Computed values

Calculations on Ba-site K in double perovskite Ba2InSbO6 with r2SCAN, against HSE06's band edges yield an EA − EV of the dopant of 0.54 eV and an energy separation between the deepest defect level and the nearest band edge of 0.54 eV.